Hf2NbN3 in P-3m1
functional: r²SCAN
cell volume: 67.98 Å³
number of formula units Z: 1

Pb1 Se1 Sn1 Te1 in R3m
functional: rev-vdW-DF2
conventional cell volume (hexagonal axes): 369.5 Å³
number of atoms in the cell: 12
volume per atom: 30.79 Å³

Ge1 K1 O4 Rh1 in Pnma
functional: r²SCAN
unit-cell volume: 389.8 Å³
number of atoms in the cell: 28

K1 Li1 Na2 O6 Rh2 in C2/m
functional: r²SCAN
unit-cell volume (24 atoms): 270.5 Å³

Hf1 S2 in R3̄m
functional: r2SCAN+D3(BJ)
unit cell volume (hexagonal axes, Z = 3): 204.0 Å³
volume per atom: 22.67 Å³

In1 Mn7 N2 in P4/mmm
functional: r²SCAN
conventional cell volume: 130.3 Å³
number of atoms in the cell: 10

Cd2ZnSe3 in I-4m2
functional: PET-OMat-S+D3(BJ) (machine-learned potential)
cell volume (Z = 2): 318.8 Å³

In6 Se7 in P2₁/m
functional: LDA
unit cell volume (Z = 2): 641.9 Å³

Co7 Mn1 in Fm3̄m
functional: r²SCAN
volume of the conventional unit cell (Z = 4): 357.1 Å³

As1 K1 Na2 in Pmmn
functional: HSE06
unit cell volume: 239.8 Å³
number of atoms in the cell: 8
volume per atom: 29.98 Å³

WPt5 in P-62m
functional: SevenNet-0 (machine-learned potential)
unit cell volume (Z = 1): 94.26 Å³
volume per atom: 15.71 Å³

Ga5 Ir1 Nb1 in P4/mmm
functional: LAK
unit-cell volume: 119.1 Å³
number of formula units Z: 1

Cr2 Cu1 Ni1 O8 in P1̄
functional: r2SCAN+U+rVV10
cell volume (Z = 1): 138.0 Å³

O1 Sc1 Zr3 in Pm3̄m
functional: r²SCAN
volume of the conventional unit cell: 94.20 Å³
number of atoms in the cell: 5
volume per atom: 18.84 Å³

La3SnN2 in I4/mmm
functional: r²SCAN
volume of the unit cell: 295.5 Å³
number of atoms in the cell: 12

Cd3 Mg1 S1 Se1 Te2 in Pm
functional: PBEsol
conventional cell volume: 238.6 Å³
number of atoms in the cell: 8

Co8 Fe4 Ga3 Ge1 in R3̄m
functional: r²SCAN
unit cell volume (hexagonal axes, Z = 3): 548.6 Å³

In1 Ru1 Sn1 in P4/mbm
functional: PBEsol
cell volume V (Z = 4): 237.6 Å³

Be1 Zn2 in Amm2
functional: PET-MAD-S 1.6 (machine-learned potential)
cell volume V: 145.7 Å³
number of atoms in the cell: 12

Cd1 O6 Se1 Zr1 in P312
functional: B1WC
cell volume (Z = 1): 109.5 Å³
volume per atom: 12.17 Å³

Cr1 F6 Y1 in Fm3̄m
functional: PET-OMat-S (machine-learned potential)
cell volume V: 561.2 Å³
number of atoms in the cell: 32
volume per atom: 17.54 Å³

Al2 B1 In1 P4 in Pm
functional: LDA
volume of the unit cell: 149.4 Å³
number of atoms in the cell: 8

Au1 Ta2 W1 in P4/nmm
functional: r²SCAN
volume of the conventional unit cell (Z = 2): 137.4 Å³

Bi1 Br6 Cs1 Pb1 in P312
functional: LDA
remark: doubtful: it relaxed to a cell whose proportions differ from the given one's by over 8%
cell volume V: 350.4 Å³
number of formula units Z: 1
volume per atom: 38.93 Å³